First-principles data

| crystal | symmetry | functional | bulk elastic modulus [GPa] |
|---|---|---|---|
| Y6HfS8 | Fm-3m | r2SCAN | 89 |
| NbSi6C3Ge4 | R3m | PET-MAD-S 1.6 (machine-learned potential) | 113 |
| InGa3AlP4Sb | Pm | MACE-MPA-0+D3(BJ) (machine-learned potential) | 77 |
| SrAg2Ga2 | I4/mmm | PBEsol | 64 |